crystal; symmetry; theory; result
K4Tl3Cl8; C2/m; r2SCAN+rVV10; "energy above hull 87 meV/atom; cohesive energy 3.10 eV/atom; states at Fermi level 0.50 per eV per atom; unenhanced Sommerfeld coefficient 17.8 mJ/(mol K²); density 3.76 g/cm³; formation energy with spin-orbit coupling -1.649 eV/atom"
PdGaSi; F4̄3m; r2SCAN; "energy above hull 122 meV/atom; cohesive energy 4.18 eV/atom; states at Fermi level 0.28 per eV per atom; unenhanced Sommerfeld coefficient 2.01 mJ/(mol K²); density 6.83 g/cm³"
Fe₂Pd₆Ag; C2/m; r2SCAN; "energy above hull 24 meV/atom; cohesive energy 4.21 eV/atom; states at Fermi level 0.55 per eV per atom; unenhanced Sommerfeld coefficient 11.79 mJ/(mol K²); density 10.76 g/cm³"
HfTi2NiPd3As4; Pm; r2SCAN; "energy above hull 32 meV/atom; cohesive energy 4.78 eV/atom; states at Fermi level 0.15 per eV per atom; unenhanced Sommerfeld coefficient 3.8 mJ/(mol K²); density 8.69 g/cm³; formation energy with spin-orbit coupling -0.763 eV/atom"
Ce₉YO₂₀; P1̄; r2SCAN; "energy above hull 36 meV/atom; cohesive energy 6.86 eV/atom; states at Fermi level 0.53 per eV per atom; unenhanced Sommerfeld coefficient 37.2 mJ/(mol K²); density 6.92 g/cm³"
Nb3Te2; P21/m; r2SCAN; "energy above hull 80 meV/atom; cohesive energy 5.10 eV/atom; states at Fermi level 0.54 per eV per atom; unenhanced Sommerfeld coefficient 6.40 mJ/(mol K²); density 7.85 g/cm³; formation energy with spin-orbit coupling -0.328 eV/atom"
Ir₄ZnAl₃; Pmmm; r2SCAN; "energy above hull 7 meV/atom; cohesive energy 5.98 eV/atom; states at Fermi level 0.14 per eV per atom; unenhanced Sommerfeld coefficient 2.64 mJ/(mol K²); density 14.16 g/cm³; formation energy with spin-orbit coupling -0.858 eV/atom"
Ir₂PtZn₈; Cmmm; r2SCAN; "energy above hull 81 meV/atom; cohesive energy 3.15 eV/atom; states at Fermi level 0.39 per eV per atom; unenhanced Sommerfeld coefficient 10.2 mJ/(mol K²); density 11.18 g/cm³; formation energy with spin-orbit coupling -0.256 eV/atom"
ThMn₂Si₂; I4/mmm; r2SCAN; "energy above hull 0.0 meV/atom; cohesive energy 4.98 eV/atom; states at Fermi level 0.36 per eV per atom; unenhanced Sommerfeld coefficient 4.25 mJ/(mol K²); density 7.49 g/cm³; formation energy with spin-orbit coupling -0.640 eV/atom"
Sr3La2CoFe4O15; R-3m; r2SCAN+U; "energy above hull 8 meV/atom; states at Fermi level 0.10 per eV per atom; unenhanced Sommerfeld coefficient 5.8 mJ/(mol K²); density 6.11 g/cm³"
LaCoAuGe₂; I4̄m2; r2SCAN; "energy above hull 59 meV/atom; cohesive energy 4.54 eV/atom; states at Fermi level 0.30 per eV per atom; unenhanced Sommerfeld coefficient 3.55 mJ/(mol K²); density 9.30 g/cm³; formation energy with spin-orbit coupling -0.582 eV/atom"
Ca₂RhPdN; P4/mmm; r2SCAN; "energy above hull 54 meV/atom; cohesive energy 4.38 eV/atom; states at Fermi level 0.41 per eV per atom; unenhanced Sommerfeld coefficient 4.85 mJ/(mol K²); density 5.46 g/cm³"